r2SCAN+rVV10 gives Bi4In5Mg2 (P2/m) a volume of the conventional unit cell (Z = 1) of 308.3 Å³.